Simulation summary

r²SCAN+rVV10 gives tetragonal Na2TaWO6 in P4/mmm an average volume per atom of 11.9 Å³ per atom.

r2SCAN meta-GGA gives tetragonal Na2HgI4 in P-42m an average volume per atom of 43.6 Å³ per atom.